Calculated properties

r²SCAN predicts that V2Ru5As (space group Pbam) has a ρλ product along the least favorable axis of 32.8 ×10⁻¹⁶ Ω m².
r²SCAN predicts that Ti4Al2CO (space group P-3m1) has a ρλ product along the least favorable axis of 87.8 ×10⁻¹⁶ Ω m².